Simulation summary

r²SCAN run on Cu with Se in solid solution finished: SFE slope dγ_SF/dc = -9.56 mJ/m² per at.%, stacking fault energy (SFE) of the pure host = 51.1 mJ/m², solute misfit volume = 7.65 Å^3